Compound	Space group	Functional	Result
Li5AgCl6	C2/m	DFT-LDA	volume of the unit cell 388.6 Å³; number of atoms in the cell 24; volume per atom 16.19 Å³
GeSi₂O₆	C2	PET-MAD-S 1.6 (machine-learned potential)	volume of the unit cell (18 atoms) 233.9 Å³
hexagonal sodium antimonide	P6₃/mmc	PBE+D3(BJ)	volume of the unit cell 224.3 Å³; number of formula units Z 2
CuInNO	Pmc2₁	HSE	volume of the unit cell 109.1 Å³; number of formula units Z 2